| formula | symmetry | theory | result |
|---|---|---|---|
| Ba2Ag5Au12 | R-3m | r2SCAN meta-GGA | L* (CIELAB colour) 87; a* (CIELAB colour) -3; CIE 1976 b* coordinate 24; C* 24 |
| monoclinic GaAlTe₃ | Cc, No. 9 | sX-LDA | calculated Eg 1.11 eV |